Calculated properties

DFT (r2SCAN) run on Nb2Rh5Pt5 [C2/m] finished: ωp = 3.43 eV, RMS Fermi velocity = 2.79 ×10⁵ m/s, ρ0λ product = 13.2 ×10⁻¹⁶ Ω m², ħω_p,min = 2.98 eV, largest intraband plasma frequency = 3.72 eV, resistivity–mean free path product along the best axis = 10.7 ×10⁻¹⁶ Ω m²
DFT (r2SCAN) run on PdIn2 [Fddd] finished: ωp = 5.22 eV, RMS Fermi velocity = 8.52 ×10⁵ m/s, ρ0λ product = 16.4 ×10⁻¹⁶ Ω m², ħω_p,min = 4.79 eV, largest intraband plasma frequency = 5.49 eV, resistivity–mean free path product along the best axis = 14.3 ×10⁻¹⁶ Ω m²
r²SCAN+rVV10 run on La4SiAs2 [I-42d] finished: ωp = 2.04 eV, RMS Fermi velocity = 2.07 ×10⁵ m/s, ρ0λ product = 26.6 ×10⁻¹⁶ Ω m²
r²SCAN+U run on CuZnRhO4 [Imma] finished: ωp = 1.32 eV, RMS Fermi velocity = 1.59 ×10⁵ m/s, ρ0λ product = 46.9 ×10⁻¹⁶ Ω m², ħω_p,min = 0.98 eV, largest intraband plasma frequency = 1.78 eV, resistivity–mean free path product along the best axis = 25.4 ×10⁻¹⁶ Ω m²
DFT (r2SCAN) run on Zr8VSn2 [Immm] finished: ωp = 2.29 eV, RMS Fermi velocity = 2.34 ×10⁵ m/s, ρ0λ product = 24.0 ×10⁻¹⁶ Ω m², ħω_p,min = 2.13 eV, largest intraband plasma frequency = 2.58 eV, resistivity–mean free path product along the best axis = 19.2 ×10⁻¹⁶ Ω m²
DFT (r2SCAN) run on Mg6Ir5Cu [Cmmm] finished: ωp = 5.57 eV, RMS Fermi velocity = 5.96 ×10⁵ m/s, ρ0λ product = 10.8 ×10⁻¹⁶ Ω m², ħω_p,min = 5.04 eV, largest intraband plasma frequency = 6.09 eV, resistivity–mean free path product along the best axis = 9.22 ×10⁻¹⁶ Ω m²
DFT (r2SCAN) run on La6Mg2CoRu [Fm-3m] finished: ωp = 3.56 eV, RMS Fermi velocity = 3.75 ×10⁵ m/s, ρ0λ product = 15.7 ×10⁻¹⁶ Ω m²
DFT (r2SCAN) run on Ta2VAu2 [I4/mmm] finished: ωp = 3.96 eV, RMS Fermi velocity = 3.75 ×10⁵ m/s, ρ0λ product = 12.3 ×10⁻¹⁶ Ω m², ħω_p,min = 3.11 eV, largest intraband plasma frequency = 4.33 eV, resistivity–mean free path product along the best axis = 10.5 ×10⁻¹⁶ Ω m²
DFT (r2SCAN) run on Fe4Pt5Ga [P4/mmm] finished: ωp = 4.70 eV, RMS Fermi velocity = 4.84 ×10⁵ m/s, ρ0λ product = 11.8 ×10⁻¹⁶ Ω m², ħω_p,min = 3.07 eV, largest intraband plasma frequency = 5.33 eV, resistivity–mean free path product along the best axis = 8.83 ×10⁻¹⁶ Ω m²
DFT (r2SCAN) run on PuMgBe2H8 [P-3] finished: ωp = 0.58 eV, RMS Fermi velocity = 1.82 ×10⁵ m/s, ρ0λ product = 289 ×10⁻¹⁶ Ω m², ħω_p,min = 0.30 eV, largest intraband plasma frequency = 0.68 eV, resistivity–mean free path product along the best axis = 218 ×10⁻¹⁶ Ω m²
DFT (r2SCAN) run on Pt2FeAl [Pmmm] finished: ωp = 4.60 eV, RMS Fermi velocity = 4.97 ×10⁵ m/s, ρ0λ product = 13.3 ×10⁻¹⁶ Ω m², ħω_p,min = 1.93 eV, largest intraband plasma frequency = 6.07 eV, resistivity–mean free path product along the best axis = 9.19 ×10⁻¹⁶ Ω m²
DFT (r2SCAN) run on ScAgSn2 [P4/mmm] finished: ωp = 5.49 eV, RMS Fermi velocity = 7.52 ×10⁵ m/s, ρ0λ product = 13.1 ×10⁻¹⁶ Ω m², ħω_p,min = 5.16 eV, largest intraband plasma frequency = 6.10 eV, resistivity–mean free path product along the best axis = 10.8 ×10⁻¹⁶ Ω m²